compound  symmetry  functional  result
chalcopyrite TlCuS2  No. 122  r2SCAN  unit-cell volume 356.5 Å³; number of atoms in the cell 16
Y16CuSe15S16  No. 1  r2SCAN  volume of the conventional unit cell (48 atoms) 1153 Å³